{"formula": "C11H12FIN4O3", "sg": "P1", "xc": "r2SCAN+rVV10 shifted to the HSE06 gap", "refractive index at long wavelengths": 1.78, "electronic permittivity": 3.17, "refractive index at 589 nm": 1.83, "birefringence at long wavelengths": 0.335, "birefringence at 589 nm": 0.382, "Abbe number": 22}
{"formula": "RbLiPuO3", "sg": "P2_1/m, No. 11", "xc": "r2SCAN shifted to the HSE06 gap", "refractive index at long wavelengths": 1.86, "electronic permittivity": 3.47, "refractive index at 589 nm": 1.93, "birefringence at long wavelengths": 0.240, "birefringence at 589 nm": 0.321, "Abbe number": 11}
{"formula": "Cs2CeO3", "sg": "Cmc2_1, No. 36", "xc": "r2SCAN shifted to the HSE06 gap", "refractive index at long wavelengths": 1.84, "electronic permittivity": 3.40, "refractive index at 589 nm": 1.89, "birefringence at long wavelengths": 0.069, "birefringence at 589 nm": 0.085, "Abbe number": 23}
{"formula": "C14H6CoKN2O8", "sg": "I4_1/a, No. 88", "xc": "r2SCAN+rVV10 shifted to the HSE06 gap", "refractive index at long wavelengths": 1.82, "electronic permittivity": 3.30, "refractive index at 589 nm": 1.86, "birefringence at long wavelengths": 0.153, "birefringence at 589 nm": 0.167, "Abbe number": 26}
{"formula": "Dy3CuGeSe7", "sg": "P6_3, No. 173", "xc": "r2SCAN shifted to the HSE06 gap", "refractive index at long wavelengths": 2.82, "electronic permittivity": 7.98, "refractive index at 589 nm": 3.12, "birefringence at long wavelengths": 0.036, "birefringence at 589 nm": 0.088, "onset of direct absorption at 1 per μm [eV]": 2.35}
{"formula": "C15H14BrN2O3V", "sg": "Pc, No. 7", "xc": "r2SCAN+rVV10 shifted to the HSE06 gap", "refractive index at long wavelengths": 1.87, "electronic permittivity": 3.50, "refractive index at 589 nm": 1.94, "birefringence at long wavelengths": 0.220, "birefringence at 589 nm": 0.276, "Abbe number": 15}
{"formula": "Sr2SnS3", "sg": "C2/c, No. 15", "xc": "r2SCAN+rVV10 shifted to the HSE06 gap", "refractive index at long wavelengths": 2.53, "electronic permittivity": 6.42, "refractive index at 589 nm": 2.82, "birefringence at long wavelengths": 0.141, "birefringence at 589 nm": 0.398, "onset of direct absorption at 1 per μm [eV]": 2.65}
{"formula": "CuGa2AsSe2", "sg": "Cmc2_1, No. 36", "xc": "r2SCAN shifted to the HSE06 gap", "refractive index at long wavelengths": 3.29, "electronic permittivity": 10.8, "refractive index at 589 nm": 3.60, "birefringence at long wavelengths": 0.282, "birefringence at 589 nm": 0.205, "onset of direct absorption at 1 per μm [eV]": 0.91}
{"formula": "Cs3UCl6", "sg": "P2_1/c, No. 14", "xc": "r2SCAN+U shifted to the HSE06 gap", "refractive index at long wavelengths": 1.63, "electronic permittivity": 2.65, "refractive index at 589 nm": 1.66, "birefringence at long wavelengths": 0.006, "birefringence at 589 nm": 0.007, "Abbe number": 20}
{"formula": "BaW2O6(TeO3)", "sg": "Pnma, No. 62", "xc": "r2SCAN shifted to the HSE06 gap", "refractive index at long wavelengths": 2.09, "electronic permittivity": 4.35, "refractive index at 589 nm": 2.15, "birefringence at long wavelengths": 0.116, "birefringence at 589 nm": 0.130, "Abbe number": 24}
{"formula": "K4OsO4", "sg": "C2/m, No. 12", "xc": "r2SCAN shifted to the HSE06 gap", "refractive index at long wavelengths": 1.85, "electronic permittivity": 3.42, "refractive index at 589 nm": 1.92, "birefringence at long wavelengths": 0.203, "birefringence at 589 nm": 0.234, "onset of direct absorption at 1 per μm [eV]": 2.24}
{"formula": "spodiosite-type Ca2(AsO4)Cl", "xc": "r2SCAN shifted to the HSE06 gap", "refractive index at long wavelengths": 1.74, "electronic permittivity": 3.03, "refractive index at 589 nm": 1.76, "birefringence at long wavelengths": 0.026, "birefringence at 589 nm": 0.028, "Abbe number": 52}
{"formula": "K2Ca2IrO6", "sg": "C2/m, No. 12", "xc": "r2SCAN shifted to the HSE06 gap", "refractive index at long wavelengths": 2.03, "electronic permittivity": 4.12, "refractive index at 589 nm": 2.22, "birefringence at long wavelengths": 0.145, "birefringence at 589 nm": 0.264, "onset of direct absorption at 1 per μm [eV]": 2.47}
{"formula": "K2PbSnBr6", "sg": "R3, No. 146", "xc": "r2SCAN+rVV10 shifted to the HSE06 gap", "refractive index at long wavelengths": 2.06, "electronic permittivity": 4.25, "refractive index at 589 nm": 2.23, "birefringence at long wavelengths": 0.024, "birefringence at 589 nm": 0.035, "onset of direct absorption at 1 per μm [eV]": 2.65}
{"formula": "K5AuPoO2", "sg": "P4/mmm", "xc": "r2SCAN shifted to the HSE06 gap+SOC", "refractive index at long wavelengths": 1.88, "electronic permittivity": 3.54, "refractive index at 589 nm": 1.99, "birefringence at long wavelengths": 0.136, "birefringence at 589 nm": 0.193, "onset of direct absorption at 1 per μm [eV]": 2.63}
{"formula": "CsPtO2", "sg": "Cmcm, No. 63", "xc": "r2SCAN+rVV10 shifted to the HSE06 gap", "refractive index at long wavelengths": 2.56, "electronic permittivity": 6.57, "birefringence at long wavelengths": 1.846, "birefringence at 589 nm": 0.852, "onset of direct absorption at 1 per μm [eV]": 1.65, "calculated onset above band gap [eV]": 0.01}
{"formula": "KCu4(AsO4)3", "sg": "C2/c, No. 15", "xc": "r2SCAN shifted to the HSE06 gap", "refractive index at long wavelengths": 1.87, "electronic permittivity": 3.51, "refractive index at 589 nm": 1.92, "birefringence at long wavelengths": 0.208, "birefringence at 589 nm": 0.246, "Abbe number": 23}
{"formula": "Sr2NbVO6", "sg": "C2/m", "xc": "r2SCAN+U shifted to the HSE06 gap", "refractive index at long wavelengths": 2.26, "electronic permittivity": 5.09, "refractive index at 589 nm": 2.43, "birefringence at long wavelengths": 0.051, "birefringence at 589 nm": 0.146, "onset of direct absorption at 1 per μm [eV]": 2.64}
{"formula": "rhombohedral tricalcium silicate", "sg": "R3m, No. 160", "measured": "refractive index 1.718 (hatrurite, at 589 nm, along c), size of the birefringence 0.006 (hatrurite, at 589 nm, approximate value, natural mineral)", "xc": "r2SCAN shifted to the HSE06 gap", "refractive index at long wavelengths": 1.71, "electronic permittivity": 2.92, "refractive index at 589 nm": 1.73, "birefringence at long wavelengths": 0.004, "birefringence at 589 nm": 0.004, "Abbe number": 49}
{"formula": "Cs2ThO3", "sg": "C2/m", "xc": "r2SCAN shifted to the HSE06 gap", "refractive index at long wavelengths": 1.87, "electronic permittivity": 3.51, "refractive index at 589 nm": 1.91, "birefringence at long wavelengths": 0.031, "birefringence at 589 nm": 0.031, "Abbe number": 39}
{"formula": "C12H14I2N2", "sg": "P21/c", "xc": "r2SCAN+rVV10 shifted to the HSE06 gap", "refractive index at long wavelengths": 1.97, "electronic permittivity": 3.88, "refractive index at 589 nm": 2.59, "birefringence at long wavelengths": 0.174, "birefringence at 589 nm": 0.903, "onset of direct absorption at 1 per μm [eV]": 1.97}
{"formula": "C5H3CoN8NaO2", "sg": "C2/c", "xc": "r2SCAN+rVV10 shifted to the HSE06 gap", "refractive index at long wavelengths": 1.82, "electronic permittivity": 3.30, "refractive index at 589 nm": 1.87, "birefringence at long wavelengths": 0.407, "birefringence at 589 nm": 0.445, "Abbe number": 18}
{"formula": "Fe6O7F5", "sg": "C2, No. 5", "xc": "r2SCAN+U shifted to the HSE06 gap", "refractive index at long wavelengths": 2.26, "electronic permittivity": 5.09, "refractive index at 589 nm": 2.94, "birefringence at long wavelengths": 0.475, "birefringence at 589 nm": 1.432, "onset of direct absorption at 1 per μm [eV]": 2.16}
{"formula": "Ac2TeSF2", "sg": "P-3m1, No. 164", "xc": "r2SCAN shifted to the HSE06 gap", "refractive index at long wavelengths": 2.32, "electronic permittivity": 5.38, "refractive index at 589 nm": 2.46, "birefringence at long wavelengths": 0.085, "birefringence at 589 nm": 0.070, "onset of direct absorption at 1 per μm [eV]": 2.40}